Computed values

We ran r2SCAN+U on ErCrTeO6 [P-31c] and found that its highest spin magnetic moment μ_spin in any atom-centred sphere with 4f moments left out is 2.43 μ_B.
When 6H-Ba3HoRu2O9 is calculated with r2SCAN, the highest spin magnetic moment μ_spin in any atom-centred sphere with 4f moments left out is 1.36 μ_B and the energy by which the best altermagnetic configuration is favored over the best non-altermagnetic one is -92 meV per magnetic atom.